r²SCAN gives orthorhombic Pt2GeSi in No. 26 a unit-cell volume of 126.4 Å³ and a number of formula units Z of 2.
r2SCANh gives tetragonal RbNaMg2H6 in No. 123 a unit cell volume of 124.7 Å³ and a number of formula units Z of 1.
r2SCAN+rVV10 gives Na4WO5 in P-1 a cell volume of 233.8 Å³ and a number of atoms in the cell of 20.
PBEsol gives antifluorite dimagnesium silicide a unit cell volume of 253.1 Å³, a number of atoms in the cell of 12 and a volume per atom of 21.10 Å³.
BEEF-vdW predicts that monoclinic LuScHf2Ge8 in No. 8 has a unit cell volume of 451.6 Å³ and a number of formula units Z of 2.
HSE06 gives orthorhombic Ni6AgAl2 in No. 69 (remark: doubtful: it relaxed to a cell whose proportions differ from the given one's by over 8%) a conventional cell volume (Z = 4) of 423.3 Å³ and a volume per atom of 11.76 Å³.
PET-OMat-S+D3(BJ) (machine-learned potential) predicts that VCl2 in C2/m (remark: doubtful: it relaxed to a cell whose proportions differ from the given one's by over 8%) has a volume of the conventional unit cell of 125.1 Å³ and a number of formula units Z of 2.
rev-vdW-DF2 predicts that rhombohedral As2O2Te in No. 160 has a cell volume (hexagonal axes) of 256.0 Å³ and a number of formula units Z of 3.
PBEsol predicts that triclinic Rb2Sb2TeSe3 in No. 1 has a unit cell volume of 299.0 Å³ and a number of atoms in the cell of 8.
PBEsol predicts that hexagonal Zr6SiP2 in No. 189 has a cell volume of 166.5 Å³ and a number of atoms in the cell of 9.
PET-OMAD-S (machine-learned potential) predicts that TaPbSe2 in P-6m2 has a volume of the unit cell of 94.90 Å³ and a number of formula units Z of 1.
MACE-MPA-0 (machine-learned potential) gives trigonal Cd2Zn2SeTe3 in No. 156 a cell volume V of 253.4 Å³ and a number of atoms in the cell of 8.
rSCAN gives B2 YZn in Pm-3m a cell volume of 45.24 Å³ and a number of atoms in the cell of 2.
r2SCAN+U predicts that GdFeO3 in Pnma has a volume of the conventional unit cell of 230.8 Å³, a number of atoms in the cell of 20 and a volume per atom of 11.54 Å³.
r²SCAN predicts that monoclinic SbGa3P2As2 in No. 8 has a unit cell volume of 365.4 Å³ and a number of formula units Z of 2.
r2SCAN+rVV10 predicts that triclinic KGaGe2F8 in No. 2 has a unit cell volume (12 atoms) of 178.1 Å³.